{"formula": "MgHf", "sg": "P4/nmm", "xc": "DFT (r2SCAN)", "magnetic moment per formula unit [μB]": 0.00}
{"formula": "Li3P11", "sg": "Cm", "xc": "r2SCAN+rVV10", "magnetic moment per formula unit [μB]": 0.00}
{"formula": "WVS4", "sg": "P-6m2", "xc": "DFT-PBE", "remark": "another spin order may be lower", "magnetic moment per formula unit [μB]": 0.75}
{"formula": "MnCo3", "sg": "Pm-3m", "xc": "DFT (LDA)", "remark": "doubtful", "magnetic moment per formula unit [μB]": 0.11}
{"formula": "W3BC", "sg": "Cmcm", "xc": "DFT (r2SCAN)", "magnetic moment per formula unit [μB]": 0.00}
{"formula": "V8O9", "sg": "R-3c", "xc": "r2SCAN+U", "magnetic moment per formula unit [μB]": 0.00}
{"formula": "V2MoO8", "sg": "Pmn21", "xc": "r2SCAN+U", "magnetic moment per formula unit [μB]": 0.00}
{"formula": "HfAs2", "sg": "Pnma", "xc": "DFT (r2SCAN)", "magnetic moment per formula unit [μB]": 0.00}